Computed values

Q: What does r2SCAN give for tetragonal Ag₂Au₈Sb (space group P4/mmm)?
A: The shortest Au–Sb distance is 2.88 angstrom, the shortest Ag–Au distance is 2.89 angstrom and the nearest-neighbour Au–Au distance is 2.89 angstrom.

Task: estimate the r²SCAN+rVV10 result for BaLa2O2 (space group I4/mmm).
Answer: shortest La–O distance 2.39 angstrom and nearest-neighbour Ba–Ba distance 4.20 angstrom

Task: estimate the r²SCAN+rVV10 result for orthorhombic Na₄P₂Se₆ (space group Cmce).
Answer: shortest P–Se distance 2.19 angstrom and shortest Na–Se distance 3.01 angstrom

Task: estimate the r²SCAN+U+rVV10 result for CoCl2·6H2O (space group C2/m).
Answer: shortest O–H distance 0.97 angstrom, shortest Co–O distance 2.08 angstrom and shortest H–Cl distance 2.12 angstrom

Q: What does r2SCAN give for orthorhombic VMoPt₂ (space group Cmmm)?
A: The nearest-neighbour Pt–Pt distance is 2.70 angstrom and the shortest V–Mo distance is 2.70 angstrom.

Task: estimate the r2SCAN result for tetragonal Ba₅Mg₄Ag (space group P4/mmm).
Answer: shortest Ba–Ag distance 3.61 angstrom and shortest Ba–Mg distance 3.76 angstrom

Q: What does r²SCAN+U give for KFeF4 (space group Cmcm)?
A: The shortest Fe–F distance is 1.88 angstrom and the shortest K–F distance is 2.66 angstrom.

Task: estimate the r²SCAN+rVV10 result for monoclinic Cs₂NaSe₂ (space group C2/m).
Answer: nearest-neighbour Se–Se distance 2.41 angstrom, shortest Na–Se distance 2.83 angstrom and shortest Cs–Se distance 3.40 angstrom

Q: What does r²SCAN+U+rVV10 give for monoclinic CoO₂ (space group Cm)?
A: The shortest Co–O distance is 1.86 angstrom.

Q: What does r2SCAN give for orthorhombic YMn₂GeC (space group Cmcm)?
A: The shortest Mn–C distance is 1.87 angstrom, the shortest Mn–Ge distance is 2.48 angstrom and the shortest Y–C distance is 2.64 angstrom.

Q: What does r2SCAN give for MgAuAl2 (space group Cmcm)?
A: The shortest Au–Al distance is 2.61 angstrom and the shortest Mg–Au distance is 2.69 angstrom.

Q: What does r²SCAN+rVV10 give for Ba4SiBr4 (space group C2/m)?
A: The shortest Ba–Si distance is 3.12 angstrom and the shortest Ba–Br distance is 3.25 angstrom.